KCdInCl4 [P2_1/m, no. 11] by r²SCAN+rVV10 => EFG Vzz (In) 2.21 ×10²¹ V/m², ηQ(In) 0.86, In NQCC (absolute value) 41.2 MHz, highest nuclear quadrupole resonance frequency of indium 6.44 MHz
Sr6PtCu [P-31c, no. 163] by r2SCAN (remark: metallic, and in good metals electrons carry most of the heat) => bulk-to-shear modulus ratio 1.82, longitudinal sound velocity vL 2.89 km s⁻¹, transverse sound velocity 1.63 km s⁻¹, Debye sound velocity vD 1.81 km s⁻¹, Debye temperature (ΘD) 153 K, minimum lattice thermal conductivity κ_min 0.28 W m-1 K-1
Nb2IrB2 [Cmmm, no. 65], partner: Cu(001) by r2SCAN => adhesion work on the Cu(001) surface (r2SCAN meta-GGA) 3.05 J m-2, wetting ratio with the copper (001) surface calculated using the r²SCAN meta-GGA 0.87, specific interfacial energy in contact with copper (001) using the r2SCAN functional 1.26 J m-2
Li4Ni5Co3O16 [Cm, no. 8] by r²SCAN+U => energy above the convex hull 67 meV per atom, theoretical density 4.94 g/cm^3
Zn3CoTe5 [P6_3/mmc, no. 194] by r²SCAN+rVV10 => ΔHf -0.17 eV atom⁻¹
TiMoRu2 [P4/mmm, no. 123], -0.8% (100) biaxial strain by LDA => average Fermi velocity 4.146 10⁵ m/s
GaTh5Se4 [I4/m] by r²SCAN+rVV10 => average partial charge on gallium by Bader partitioning -1.94 e, average partial charge on thorium by Bader partitioning 1.66 e, average partial charge on selenium by Bader partitioning -1.59 e
C21H28N2O6 [P1, no. 1] by r²SCAN+rVV10 => effective mass of electrons at an angle of 8° to the crystallographic a axis 18 m_0, electron m* at 18° relative to the c axis 48 m_0